Task: estimate the HSEsol result for FeB-type YPt (space group #62).
Answer: conventional cell volume 171.5 Å³ and number of formula units Z 4

Q: What does r2SCAN meta-GGA give for Ga3AlN3Sb (space group Pm)?
A: The conventional cell volume (Z = 1) is 126.0 Å³.

Q: What does PET-OMAD-S (machine-learned potential) give for W2Ag (space group Fmmm)?
A: The conventional cell volume (12 atoms) is 191.7 Å³ and the volume per atom is 15.97 Å³.

Q: What does rev-vdW-DF2 give for ScGaSe₂Te (space group #160)?
A: The conventional cell volume (hexagonal axes, Z = 3) is 378.6 Å³.

Q: What does GGA-PBEsol give for B1 LiH?
A: The conventional cell volume (Z = 4) is 63.05 Å³ and the volume per atom is 7.881 Å³.

Task: estimate the PBEsol+D3 result for BaSrO₂ (space group #123).
Answer: conventional cell volume (4 atoms) 74.91 Å³

Q: What does r2SCAN meta-GGA give for BaAu(CN)3 (space group P21/m)?
A: The conventional cell volume is 297.8 Å³ and the number of atoms in the cell is 16.

Q: What does r2SCAN meta-GGA give for FeP₂ (space group #140)?
A: The conventional cell volume (Z = 4) is 141.6 Å³.

Task: estimate the GGA-PBEsol result for MgGa₂O₃Se (space group #1).
Answer: conventional cell volume 107.5 Å³ and number of formula units Z 1

Task: estimate the MACE-MPA-0 (machine-learned potential) result for Ge₃SSeTe (space group #156).
Answer: conventional cell volume (6 atoms) 145.1 Å³

Q: What does r2SCAN meta-GGA give for LuPt₃B (space group #99)?
A: The conventional cell volume is 77.50 Å³ and the number of formula units Z is 1.

Task: estimate the r2SCAN meta-GGA result for V₂AgAl (space group #129).
Answer: conventional cell volume (Z = 12) 717.1 Å³

Task: estimate the r²SCAN+rVV10 result for Mo3WTe8 (space group Imm2).
Answer: conventional cell volume 619.1 Å³ and number of atoms in the cell 24

Task: estimate the r²SCAN+rVV10 result for Rb₂Cd₂Te₂Se (space group #12).
Answer: conventional cell volume (Z = 2) 501.1 Å³

Q: What does r2SCAN meta-GGA give for Mo₂Al₂Cu (space group #107)?
A: The conventional cell volume (Z = 2) is 143.9 Å³.

Q: What does r2SCAN meta-GGA give for NbCu2Si2 (space group I4/mmm)?
A: The conventional cell volume (10 atoms) is 135.3 Å³ and the volume per atom is 13.53 Å³.

Task: estimate the optB88-vdW result for Ag3Te2 (space group P4mm).
Answer: conventional cell volume 130.1 Å³, number of formula units Z 1 and volume per atom 26.01 Å³

Task: estimate the r2SCAN meta-GGA result for In2Au4SbP (space group I4/mmm).
Answer: conventional cell volume 346.0 Å³, number of formula units Z 2 and volume per atom 21.63 Å³

Q: What does r²SCAN+U give for FeMoO₄·H₂O (space group #15)?
A: The conventional cell volume is 443.2 Å³ and the number of formula units Z is 4.

Q: What does r²SCAN+SOC give for ScZrAl₄ (space group #216)?
A: The conventional cell volume is 425.7 Å³ and the number of atoms in the cell is 24.

Q: What does r2SCAN meta-GGA give for Sr₂Ir₃Al (space group #194)?
A: The conventional cell volume (Z = 2) is 229.9 Å³.

Q: What does GGA-PBE give for LaRhSb (space group #62)?
A: The conventional cell volume (12 atoms) is 284.0 Å³ and the volume per atom is 23.67 Å³.

Task: estimate the MACE-MPA-0 (machine-learned potential) result for K₅LiAs₂ (space group #166).
Answer: conventional cell volume (hexagonal axes) 796.4 Å³, number of atoms in the cell 24 and volume per atom 33.18 Å³

Q: What does r2SCAN meta-GGA give for Ti2RhAu (space group P4/mmm)?
A: The conventional cell volume is 63.36 Å³ and the number of formula units Z is 1.